Sr3Fe2O5 (strontium iron oxide) (space group Immm), (0 1 1) facet, top layer half a layer of Sr, then O, Sr and O by r2SCAN+U → moment within spheres of topmost atoms (Fe) 3.17 μB
Mn2CoGe (manganese cobalt germanide) (space group Imm2), (0 1 0) facet, top layer Mn2CoGe, then Mn2CoGe by r²SCAN → moment within spheres of topmost atoms (Mn) 3.95 μB, moment within spheres of topmost atoms (Co) 1.62 μB
Ba2O2RuSe2 (2 0 -1) (space group C2/m), top layer Ba, then O by r²SCAN → moment within spheres of topmost atoms (Ru) 1.12 μB